According to PBE, NpOsPt (R3m, No. 160) has a magnetic moment of 3.53 μB/formula unit.

According to r2SCAN, Ta2VMn (P4/mmm, No. 123) has a net moment per formula unit of 0.00 μB.

At the r2SCAN level, LaNbO4 (I41/a) shows a net moment m per formula unit of 0.00 μB.

At the DSH level, KNaMnH6 (I-4m2, No. 119) (remark: another spin order may be lower) shows a total spin moment of 3.00 μB per formula unit.